## ScPt on O-terminated diamond(100)
r2SCAN with HSE06 band edges results
remark: this method failed its lab check
Schottky barrier to the conduction band: 3.62 eV
Schottky barrier to the valence band: 1.68 eV

## Cr on H-terminated diamond(111)
r2SCAN with HSE06 band edges results
remark: this method failed its lab check
Schottky barrier to the conduction band: 4.65 eV
Schottky barrier to the valence band: 0.64 eV

## P6/mmm LaGa2(10-11) on R-3m AgScO2(01-12), fit 2
r2SCAN+rVV10 with HSE06 band edges results
remark: this method failed a lab check: a barrier's change between two metals on one substrate
Schottky barrier to the conduction band: 0.969 eV
Schottky barrier to the valence band: 2.55 eV

## cubic LaMg(110) deposited on hexagonal YCuO2(11-20)
r2SCAN+rVV10 with HSE06 band edges results
remark: this method failed a lab check: a barrier's change between two metals on one substrate
Schottky barrier to the conduction band: 1.38 eV
Schottky barrier to the valence band: 2.55 eV

## Cmcm ZrGe2(001) on Cm B4C(010), fit 2
r2SCAN+rVV10 with HSE06 band edges results
remark: this method failed a lab check: a barrier's change between two metals on one substrate
Schottky barrier to the conduction band: 1.98 eV
Schottky barrier to the valence band: 1.80 eV

## CaAu5 on GaN(10-10)
r2SCAN with HSE06 band edges results
remark: this method failed its lab check
Schottky barrier to the conduction band: 0.76 eV
Schottky barrier to the valence band: 2.40 eV

## body-centered cubic Na(110) deposited on orthorhombic Si2N2O(110)
r2SCAN+rVV10 with HSE06 band edges results
remark: this method failed a lab check: a barrier's change between two metals on one substrate
Schottky barrier to the conduction band: 3.73 eV
Schottky barrier to the valence band: 2.92 eV

## delafossite PtCoO2(0001) deposited on cubic RuSi(100)
r2SCAN+rVV10 with HSE06 band edges results
remark: this method failed a lab check: a barrier's change between two metals on one substrate
Schottky barrier to the conduction band: 0.421 eV
Schottky barrier to the valence band: 0.275 eV

## face-centered cubic Al(111) deposited on tetragonal ZnF2(110), lattice match 4
r2SCAN+rVV10 with HSE06 band edges results
remark: this method failed a lab check: a barrier's change between two metals on one substrate
Schottky barrier to the conduction band: 0.851 eV
Schottky barrier to the valence band: 5.30 eV

## Pm-3m YbPd(111) on R-3c Al2O3(0001)
r2SCAN+rVV10 with HSE06 band edges results
remark: this method failed a lab check: a barrier's change between two metals on one substrate
Schottky barrier to the conduction band: 3.76 eV
Schottky barrier to the valence band: 4.44 eV

## Al(100)/monolayer ZrS2 contact
r2SCAN+rVV10 with HSE06 band edges results
remark: this method failed a lab check: a barrier's change between two contacts, against spectra
Schottky barrier to the conduction band: 0.379 eV
Schottky barrier to the valence band: 1.61 eV

## Pm-3m LuMg(110) on P63mc AlN(11-20)
r2SCAN+rVV10 with HSE06 band edges results
remark: this method failed a lab check: a barrier's change between two metals on one substrate
Schottky barrier to the conduction band: 2.37 eV
Schottky barrier to the valence band: 3.28 eV